formula; space group; theory; result
Hf2TaCo; P4/mmm; r2SCAN; "sizes of spin moments (with spin-orbit coupling, Co) 1.37 μB; net spin moment (with spin-orbit coupling) 0.93 μB per formula unit"
HfTiCoCu; F-43m; r2SCAN; "sizes of spin moments (with spin-orbit coupling, Hf) 0.19 μB; sizes of spin moments (with spin-orbit coupling, Ti) 0.65 μB; sizes of spin moments (with spin-orbit coupling, Co) 1.54 μB; net spin moment (with spin-orbit coupling) 0.11 μB per formula unit"